DFT results

Task: estimate the r²SCAN result for Y2Co2IrB6 (space group Cmmm).
Answer: V/N 10.8 Å3/atom